r²SCAN+rVV10 predicts that RbNaPb2I6 (R3) has an energy above the ground-state hull of 53 meV per atom, a cohesive energy of 2.73 eV/atom, a crystallographic density Dx of 4.84 g cm⁻³ and an E_form (SOC) of -0.980 eV/atom. r²SCAN+rVV10 predicts that C16H20CuN14 (P-1, no. 2) has an energy above the ground-state hull of 221 meV per atom, a cohesive energy of 4.72 eV/atom and a crystallographic density Dx of 1.76 g cm⁻³. r²SCAN+U predicts that LiV2O5 (Cmc21, no. 36) has an energy above the ground-state hull of 50 meV per atom and a crystallographic density Dx of 3.13 g cm⁻³. r2SCAN gives Ga3BN4 (Cm, no. 8) an energy above the ground-state hull of 271 meV per atom, a cohesive energy of 4.80 eV/atom and a crystallographic density Dx of 5.77 g cm⁻³. r2SCAN gives Zn(AsF6)F (Imma, no. 74) an energy above the ground-state hull of 1 meV per atom, a cohesive energy of 3.54 eV/atom and a crystallographic density Dx of 3.58 g cm⁻³. r²SCAN+U gives chromium vanadate (P2/c, no. 13) an energy above the ground-state hull of 46 meV per atom and a crystallographic density Dx of 4.81 g cm⁻³. r²SCAN+rVV10 gives USnF6 (P2/c, no. 13) an energy above the ground-state hull of 0.0 meV per atom, a cohesive energy of 5.28 eV/atom, a crystallographic density Dx of 6.45 g cm⁻³ and an E_form (SOC) of -3.428 eV/atom. r²SCAN+rVV10 predicts that Ba6Pd2Ge (Fmmm, no. 69) has an energy above the ground-state hull of 77 meV per atom, a cohesive energy of 3.34 eV/atom and a crystallographic density Dx of 5.05 g cm⁻³. r²SCAN+rVV10 gives KTl3In2I6 (C2/m, no. 12) an energy above the ground-state hull of 33 meV per atom, a cohesive energy of 2.62 eV/atom, a crystallographic density Dx of 5.44 g cm⁻³ and an E_form (SOC) of -0.735 eV/atom. r2SCAN predicts that Bi2CuO3(SO4) (C2/c, no. 15) has an energy above the ground-state hull of 2 meV per atom, a cohesive energy of 4.19 eV/atom, a crystallographic density Dx of 6.91 g cm⁻³ and an E_form (SOC) of -1.263 eV/atom. r²SCAN+rVV10 predicts that CsTlZn2Cl6 (C2/c) has an energy above the ground-state hull of 43 meV per atom, a cohesive energy of 3.01 eV/atom, a crystallographic density Dx of 3.62 g cm⁻³ and an E_form (SOC) of -1.554 eV/atom. r2SCAN gives Ce3CuS6 (Cmc21, no. 36) an energy above the ground-state hull of 27 meV per atom, a cohesive energy of 5.24 eV/atom and a crystallographic density Dx of 4.82 g cm⁻³. r²SCAN+U+rVV10 gives TlCdVCl6 (C2/c, no. 15) an energy above the ground-state hull of 36 meV per atom, a crystallographic density Dx of 3.85 g cm⁻³ and an E_form (SOC) of -1.337 eV/atom. r2SCAN gives LaTiSbO6 (P-31c, no. 163) an energy above the ground-state hull of 8 meV per atom, a cohesive energy of 5.98 eV/atom, a crystallographic density Dx of 5.48 g cm⁻³ and an E_form (SOC) of -2.838 eV/atom. r2SCAN predicts that CaCu2O4 (I41/a, no. 88) has an energy above the ground-state hull of 0.0 meV per atom, a cohesive energy of 4.54 eV/atom and a crystallographic density Dx of 5.02 g cm⁻³. r²SCAN+U predicts that RaCrP2O7 (P-1) has an energy above the ground-state hull of 0.0 meV per atom, a crystallographic density Dx of 4.94 g cm⁻³ and an E_form (SOC) of -2.724 eV/atom. r2SCAN predicts that SrCd4O5 (I4/m) has an energy above the ground-state hull of 6 meV per atom, a cohesive energy of 3.63 eV/atom and a crystallographic density Dx of 7.44 g cm⁻³. r²SCAN+rVV10 gives ordered SrTe0.5S0.5 (P63/mmc, no. 194) an energy above the ground-state hull of 63 meV per atom, a cohesive energy of 4.57 eV/atom, a crystallographic density Dx of 4.34 g cm⁻³ and an E_form (SOC) of -2.197 eV/atom. r²SCAN+rVV10 gives TlCaBrCl2 (Cmcm, no. 63) an energy above the ground-state hull of 21 meV per atom, a cohesive energy of 3.78 eV/atom, a crystallographic density Dx of 4.56 g cm⁻³ and an E_form (SOC) of -2.008 eV/atom. r²SCAN+U predicts that K2NiSnO4 (C2) has an energy above the ground-state hull of 95 meV per atom, a crystallographic density Dx of 4.13 g cm⁻³ and an E_form (SOC) of -1.603 eV/atom. r2SCAN gives Zn4MnSe5 (P3m1, no. 156) an energy above the ground-state hull of 9 meV per atom, a cohesive energy of 3.03 eV/atom and a crystallographic density Dx of 5.09 g cm⁻³. As measured, Zn0.8Mn0.2Se (alloy, wurtzite, P63mc) has a density of 5.0685 g/cm³ (X-ray density, X-ray diffraction). r²SCAN+rVV10 gives Ge3F8 (P21/c, no. 14) an energy above the ground-state hull of 0.0 meV per atom, a cohesive energy of 4.18 eV/atom and a crystallographic density Dx of 4.29 g cm⁻³. r²SCAN+rVV10 gives Ba4GeBr4 (C2/m, no. 12) an energy above the ground-state hull of 11 meV per atom, a cohesive energy of 4.02 eV/atom and a crystallographic density Dx of 4.57 g cm⁻³. r²SCAN+rVV10 predicts that CsNpCl6 (R-3m, no. 166) has an energy above the ground-state hull of 36 meV per atom, a cohesive energy of 3.72 eV/atom, a crystallographic density Dx of 3.60 g cm⁻³ and an E_form (SOC) of -2.040 eV/atom. r²SCAN+rVV10 gives Fr2EuH4 (I4/mmm) an energy above the ground-state hull of 46 meV per atom, a crystallographic density Dx of 5.64 g cm⁻³ and an E_form (SOC) of -0.390 eV/atom. r2SCAN gives Ba3SrO4 (Pm-3m) an energy above the ground-state hull of 36 meV per atom, a cohesive energy of 5.19 eV/atom and a crystallographic density Dx of 5.74 g cm⁻³. r²SCAN+rVV10 gives FrTbCdSe3 (Cmcm, no. 63) (remark: 4f levels left out) an energy above the ground-state hull of 0.0 meV per atom, a crystallographic density Dx of 6.35 g cm⁻³ and an E_form (SOC) of -1.590 eV/atom. r²SCAN+U+rVV10 gives KPbCuBr5 (C2/c, no. 15) an energy above the ground-state hull of 86 meV per atom, a crystallographic density Dx of 4.32 g cm⁻³ and an E_form (SOC) of -0.951 eV/atom. r²SCAN+rVV10 predicts that Hg2OsCl8 (C2/m, no. 12) has an energy above the ground-state hull of 50 meV per atom, a cohesive energy of 2.59 eV/atom, a crystallographic density Dx of 4.91 g cm⁻³ and an E_form (SOC) of -0.714 eV/atom. r²SCAN+U predicts that CrMoF6 (R-3, no. 148) has an energy above the ground-state hull of 0.0 meV per atom and a crystallographic density Dx of 4.23 g cm⁻³. r2SCAN predicts that ZnMnGa4S8 (P-4, no. 81) has an energy above the ground-state hull of 1 meV per atom, a cohesive energy of 3.74 eV/atom and a crystallographic density Dx of 3.64 g cm⁻³. r²SCAN+rVV10 predicts that RbKPbBr4 (I4mm, no. 107) has an energy above the ground-state hull of 101 meV per atom, a cohesive energy of 3.05 eV/atom, a crystallographic density Dx of 3.76 g cm⁻³ and an E_form (SOC) of -1.466 eV/atom.